DFT results

Calculations on ordered W0.25Mo0.75Se2 [P-6m2, hexagonal] with r2SCAN+rVV10 yield a sum of the elastic compliance constants s11 and s12 at 0 K of 4.39 1/TPa, a S13 at 0 K of -1.03 1/TPa and a S33 at 0 K of 21.9 1/TPa.